| Crystal | Space group | Method | Remark | Result | observed |
|---|---|---|---|---|---|
| a-(Al2O3)0.351(SiO2)0.649 | - | a learned potential | - | density 2.511 g/cm³; number density 74.850 atoms/nm³; mean coordination of the cations 4.155 | - |
| BaMgSn2Se6 | P21/c | DFT-r2SCAN | - | density 5.29 g/cm³; energy above competing phases 51 meV/atom; cohesive energy 3.54 eV/atom | - |
| Fe5Ni2 | R-3m | DFT-r2SCAN | - | density 8.19 g/cm³; energy above competing phases 50 meV/atom; cohesive energy 4.68 eV/atom; states at Fermi level 0.80 per eV per atom | - |
| La7Ti8RuSb8O48 | C2 | DFT-PBEsol | - | density 5.72 g/cm³; energy above competing phases 57 meV/atom | - |
| CO | Pnma | r2SCAN+rVV10 | - | density 1.16 g/cm³; energy above competing phases 691 meV/atom; cohesive energy 5.63 eV/atom | CO (solid): density 1030 kg/m³ (solid cryogen) |
| PbO | Amm2 | DFT-r2SCAN | - | density 7.336 g/cm³; mean distance to the nearest neighbour 2.269 Å; lattice constant a 3.625 Å; lattice constant b 10.04 Å; mean distance from the O site to its first shell of neighbours 2.461 Å | PbO (litharge, P4/nmm): density 9.334 g/cm³ (300 K, X-ray cell volume) |
| Hf2ZrN | Cmmm | DFT-r2SCAN | - | density 10.88 g/cm³; energy above competing phases 6 meV/atom; cohesive energy 6.88 eV/atom; states at Fermi level 0.40 per eV per atom | - |
| a-Zr0.9La0.1O0.78N0.78 | - | r2SCAN+rVV10 | a learned potential made the glass | density 5.671 g/cm³; Young's modulus 138.234 GPa; mean coordination of the cations 5.917; mean bond length 2.203 Å; formation energy -2.629 eV/atom | - |